First-principles data

When AuPS4 (#2) is calculated with rev-vdW-DF2, the unit cell volume is 305.3 Å³ and the number of formula units Z is 2.